Formula, Symmetry, Functional, Result
chromium tetraphosphide (CrP4), C2/c, GGA-PBE, unit-cell volume (Z = 4) 300.0 Å³
Janus SnSSe, P3m1, optB88-vdW, unit-cell volume 76.32 Å³; number of atoms in the cell 3; volume per atom 25.44 Å³
rutile hafnium dioxide, -, GGA-PBEsol, unit-cell volume 74.02 Å³; number of atoms in the cell 6
KCs2OBr, P4/mmm, vdW-DF3-opt1, unit-cell volume (Z = 1) 167.5 Å³; volume per atom 33.50 Å³
aluminium antimonate (AlSbO4), P2/c, HSE06, unit-cell volume (12 atoms) 119.3 Å³; volume per atom 9.940 Å³
Zr5ReOs4, R-3m, r²SCAN, unit-cell volume (hexagonal axes) 527.1 Å³; number of formula units Z 3
CdAgKSeS, P-1, optB88-vdW, unit-cell volume 266.9 Å³; number of formula units Z 2; volume per atom 26.69 Å³
Mg3N2, P-3m1, r²SCAN, unit-cell volume (Z = 1) 56.90 Å³; volume per atom 11.38 Å³
BiSbSiO5, P21, r²SCAN, unit-cell volume 276.6 Å³; number of formula units Z 2
AlZr4Mg3, P4/mmm, MACE-MPA-0 (machine-learned potential), unit-cell volume (Z = 1) 168.9 Å³
NbTaC2, R-3m, r²SCAN, unit-cell volume (hexagonal axes) 134.2 Å³; number of atoms in the cell 12
TaS2, R-3m, rVV10, "unit-cell volume (hexagonal axes, 9 atoms) 183.1 Å³"